Compound, Space group, System, Theory, Result
Ta5Si3, Fmmm, "In substituting for Ta (11-fold site), 1 in 20", HSE06, average DOS within approximately ±0.4 eV of the Fermi level 0.278 states/eV per atom
Nb3Pd intermetallic, Pm-3n, -, r2SCAN, average DOS within approximately ±0.4 eV of the Fermi level 1.095 states/eV per atom; Voigt–Reuss–Hill shear modulus 77.14 GPa; Hill Young's modulus EH 204.7 GPa; single-crystal elastic constant C11 361.0 GPa; single-crystal elastic constant C12 114.9 GPa; single-crystal elastic constant C44 55.91 GPa